DFT results

Within RPBE, the (001) surface of Cu3Se2 [P-421m] is found to have an OH adsorption energy using the revised PBE functional of Hammer, Hansen and Nørskov of 1.08 eV, an OOH adsorption energy using the revised PBE functional of Hammer, Hansen and Nørskov of 4.38 eV and a difference in adsorption energies ΔΔE_ads(OH − OOH) at the RPBE level of -3.296 eV.